Computed values

intermetallic Zr2ZnAl (space group P4/mmm, No. 123) / r²SCAN / E_hull 72 meV atom⁻¹ / cohesive energy per atom 4.48 eV atom⁻¹ / total DOS at the Fermi energy 0.82 per eV per atom / bare Sommerfeld coefficient 7.72 mJ/(mol K²) / mass density 6.06 g cm⁻³